Crystal	Space group	Functional	Result
SrNi3As3	Pm-3n	DFT (r2SCAN)	cell volume V (14 atoms) 267.7 Å³; volume per atom 19.12 Å³
Ba2PbWO6	I4/m	DFT (PBEsol)	cell volume V 316.5 Å³; number of formula units Z 2; volume per atom 15.82 Å³
Na2CaP4O12	P4/nbm	DFT (r2SCAN)	cell volume V (38 atoms) 460.6 Å³
LiTl2WCl6	Fm-3m	r2SCAN+rVV10	cell volume V 958.4 Å³; number of formula units Z 4